Calculated properties

Formula	Space group	Theory	Result
CrRu3Al2	Cmmm, #65	r2SCAN	unit cell volume 314.9 Å³; number of formula units Z 4
MgMn2Sb2	P-3m1, #164	r2SCAN	cell volume V 120.5 Å³; number of formula units Z 1